Calculated properties

| crystal | space group | method | result |
|---|---|---|---|
| Ga2SnTe | I-42d | r2SCAN+rVV10, harmonic | root-mean-square displacement of Te along one axis at 298 K by r2SCAN with dispersion forces 0.1082 Å |
| Ca4HgCl8 | C2/m | r2SCAN+rVV10 | distance to the next valence band 2.31 eV |